Computed values

Formula; Symmetry; Functional; Remark; Result
Ag4AuZn2; Pbam; r²SCAN; -; "interband ε2 (0.5 eV) 103; interband ε2 (0.75 eV) 30; interband ε2 (1 eV) 18; interband ε2 (1.25 eV) 16; interband ε2 (1.5 eV) 23; interband ε2 (2 eV) 11"
Fe6GaB2; Immm; r²SCAN; -; calculated band gap 0.00 eV
ordered In0.75Al0.25Sb; P-43m; r²SCAN; -; "band gap's slope at 300 K (by thermal expansion) -0.11 meV/K; band gap's zero point shift (by thermal expansion) -21 meV; band gap's shift at 300 K (by thermal expansion) -39 meV"
tetragonal MnIr (112) on cubic zinc sulfide (110); -; r2SCAN+rVV10; this method failed a lab check: work of separation; work of separation 1.91 J/m²